DFT results

stannite Cu2ZnGeS4 (I-42m), bands: hse06, direction: fastest, kelvin: 300, field: 100, length: 50, height: 0.67
functional: ensemble Monte Carlo (on r2SCAN's valleys corrected by HSE06, with an input set by hand)
remark: with an input chosen by hand
peak electron drift velocity: 1.46 10⁷ cm/s
field strength at which the electron drift velocity rises to 90% of its maximum: 28 kV/cm
(v<sub>peak</sub> − v<sub>d</sub>(2E_peak))/v<sub>peak</sub> for electrons: 20 %
electron v<sub>d</sub> (100 kV/cm): 1.08 10⁷ cm/s
average electron energy at 100 kV/cm: 0.506 eV
transient electron drift velocity averaged over the initial 50 nm at 100 kV/cm: 2.24 10⁷ cm/s

chalcopyrite InAgSe<sub>2</sub>, bands: hse06, direction: fastest, kelvin: 300, field: 20, length: 50
functional: ensemble Monte Carlo (on r2SCAN's valleys corrected by HSE06)
peak electron drift velocity: 1.99 10⁷ cm/s
field strength at which the electron drift velocity rises to 90% of its maximum: 8.6 kV/cm
transient electron drift velocity averaged over the initial 50 nm at 20 kV/cm: 1.95 10⁷ cm/s
MC-simulated electron mobility μ<sub>n</sub> along the applied field: 2500 cm2/V·s